Formula & Space group & Method & Remark & Result \\
\hline
K4H3I & Pm-3m & LDA & - & unit cell volume 237.3 Å³; number of formula units Z 1; volume per atom 29.66 Å³ \\
SnAg$_2$Se$_2$Te & Cmc2$_1$ & HSE06 & - & unit cell volume (Z = 4) 720.8 Å³; volume per atom 30.03 Å³ \\
AlSr$_5$ & R32 & MACE-MPA-0 (machine-learned potential) & - & unit cell volume (hexagonal axes, Z = 3) 790.9 Å³; volume per atom 43.94 Å³ \\
Ge$_2$PbS$_3$ & P$\bar{3}$m1 & PET-OMAD-S (machine-learned potential) & - & conventional cell volume (Z = 1) 126.2 Å³; volume per atom 21.04 Å³ \\
Sn$_2$Ga$_{14}$In$_{13}$P$_{27}$ & R3 & r2SCANh & - & cell volume V (hexagonal axes) 3882 Å³; number of atoms in the cell 168; volume per atom 23.11 Å³ \\
UFe4Sn2 & P42/mnm & PBEsol & doubtful & volume of the conventional unit cell (Z = 2) 223.9 Å³ \\
ZrHfSi$_2$O$_8$ & P2 & r²SCAN & - & volume of the unit cell 133.3 Å³; number of atoms in the cell 12; volume per atom 11.11 Å³ \\
Zn$_4$CdMgO$_6$ & Cm & MACE-MPA-0 (machine-learned potential) & - & volume of the conventional unit cell (24 atoms) 312.5 Å³ \\
spinel TiCrCuS$_4$ & Imma & r²SCAN & - & unit cell volume (28 atoms) 490.3 Å³ \\
MgB$_4$ON$_4$ & P3m1 & r²SCAN & - & conventional cell volume (Z = 1) 65.40 Å³; volume per atom 6.540 Å³ \\
SnMgO$_2$ & R3m & MACE-MPA-0 (machine-learned potential) & - & unit cell volume (hexagonal axes, Z = 3) 186.9 Å³ \\
AgCu2MnSe4 & Fmm2 & r²SCAN & - & volume of the conventional unit cell 713.2 Å³; number of atoms in the cell 32 \\
Heusler SnAg$_2$Li & - & PBEsol & - & cell volume (16 atoms) 278.3 Å³ \\
AcBiBa$_2$O$_6$ & F$\bar{4}$3m & r²SCAN & - & unit cell volume (40 atoms) 727.2 Å³ \\
In2Al2GaAs4Sb & Cm & PBEsol & - & volume of the unit cell (20 atoms) 521.6 Å³; volume per atom 26.08 Å³ \\
Nb4HgAlC2 & Amm2 & r²SCAN & - & cell volume 243.3 Å³; number of formula units Z 2; volume per atom 15.21 Å³ \\
SnPb$_4$Se$_5$ & I4/mmm & PBEsol & - & conventional cell volume 559.9 Å³; number of formula units Z 2 \\
MnCs$_3$O$_4$ & P2$_1$/m & r2SCAN+U & - & unit cell volume 380.8 Å³; number of atoms in the cell 16 \\
BaAg2SiTe3Se & Cm & vdW-DF2 & - & unit-cell volume (Z = 2) 548.5 Å³ \\
UCdF$_6$ & Fm$\bar{3}$m & r2SCAN+rVV10 & - & cell volume (Z = 4) 677.8 Å³ \\
microcline AlKSi$_3$O$_8$ & - & r²SCAN & - & volume of the conventional unit cell 363.2 Å³; number of atoms in the cell 26; volume per atom 13.97 Å³ \\
D0a Ni$_3$Mo & - & PET-OMat-S (machine-learned potential) & - & volume of the conventional unit cell (Z = 2) 94.42 Å³ \\
ZrSn$_2$F$_8$ & C2/m & LDA & - & cell volume (22 atoms) 347.7 Å³ \\
Au$_2$BaGe$_2$ & I4/mmm & HISS+SOC & - & conventional cell volume 224.1 Å³; number of atoms in the cell 10 \\
In$_2$CuGeO$_6$ & Pnma & r²SCAN & - & unit cell volume 518.8 Å³; number of atoms in the cell 40 \\
In$_2$Ni$_3$Si$_2$ & P2$_1$/m & r²SCAN & - & unit-cell volume (Z = 2) 211.7 Å³ \\
Zn$_4$S$_3$Se & P3m1 & PBE & - & unit cell volume 168.3 Å³; number of formula units Z 1 \\
Ag$_2$RhTi & I4/mmm & SCAN+rVV10 & - & volume of the conventional unit cell 122.9 Å³; number of atoms in the cell 8 \\
C$_{24}$H$_{22}$Br$_6$N$_4$O$_2$Pt & P$\bar{1}$ & r2SCAN+rVV10 & - & unit cell volume (59 atoms) 675.5 Å³; volume per atom 11.45 Å³ \\
Zn$_6$Mg$_2$S$_5$Se$_3$ & P3m1 & PET-OMat-S (machine-learned potential) & - & unit cell volume (16 atoms) 355.0 Å³ \\
SrHo$_2$CuO$_5$ & Pnma & r2SCAN+U & - & cell volume V (Z = 4) 469.8 Å³; volume per atom 13.05 Å³ \\
2H-WTe$_2$ & P6$_3$/mmc & rev-vdW-DF2 & - & cell volume 152.8 Å³; number of atoms in the cell 6; volume per atom 25.47 Å³ \\